First-principles data

We ran SevenNet-0+D3(BJ) (machine-learned potential) on Cd4ZnHgS6 (space group P1) and found that its unit cell volume is 292.5 Å³ and its number of atoms in the cell is 12.